DFT results

glassy S-Te-Ge (35 at.% Te and 26 at.% Ge, balance S) was studied in r2SCAN (remark: a learned potential made the glass), where its low-frequency dielectric constant equals 11.9.
glassy germanium lead oxide (Ge0.78Pb0.22O1.78) was studied in r2SCAN (remark: a learned potential made the glass), where its low-frequency dielectric constant equals 8.841.
glassy HfLaZrAlON (17.6 at.% Hf, 7.6 at.% La, 6.1 at.% Zr, 4.7 at.% Al, 60.1 at.% O and 3.8 at.% N) was studied in r2SCAN (remark: a learned potential made the glass), where its low-frequency dielectric constant equals 19.199.
Within r2SCAN, glassy hafnium aluminum oxide (Hf0.92Al0.08O1.96) (remark: a learned potential made the glass) is found to have a low-frequency dielectric constant of 19.106.
Within r2SCAN, glassy aluminum silicon oxide (Al0.92Si0.08O1.54) (remark: a learned potential made the glass) is found to have a low-frequency dielectric constant of 8.87.
Within r2SCAN, glassy Se-Sb (5 at.% Sb, balance Se) (remark: a learned potential made the glass) is found to have a low-frequency dielectric constant of 9.170.
glassy Te-Se-Ge (40 at.% Se and 15 at.% Ge, balance Te) was studied in r²SCAN+rVV10 (remark: a learned potential made the glass), where its εs equals 20.5.
Within r2SCAN, glassy silicon boron titanium oxide (B/(Si+B+Ti) = 0.31, Ti/(Si+B+Ti) = 0.19) (remark: a learned potential made the glass) is found to have a low-frequency dielectric constant of 4.877.
Within r2SCAN, glassy SiMgON (26.7 at.% Si, 17 at.% Mg, 28.1 at.% O and 28.1 at.% N) (remark: a learned potential made the glass) is found to have a low-frequency dielectric constant of 8.88.
Within r2SCAN, glassy AlSiYON (17.6 at.% Al, 11.7 at.% Si, 9.8 at.% Y, 53.6 at.% O and 7.3 at.% N) (remark: a learned potential made the glass) is found to have a low-frequency dielectric constant of 9.90.
Within r2SCAN, glassy tantalum silicon zirconium aluminum oxide (Si/(Ta+Si+Zr+Al) = 0.25, Zr/(Ta+Si+Zr+Al) = 0.19, Al/(Ta+Si+Zr+Al) = 0.13) (remark: a learned potential made the glass) is found to have a low-frequency dielectric constant of 12.215.
glassy zirconium niobium aluminum oxide (Nb/(Zr+Nb+Al) = 0.25, Al/(Zr+Nb+Al) = 0.2) was studied in r2SCAN (remark: a learned potential made the glass), where its low-frequency dielectric constant equals 20.280.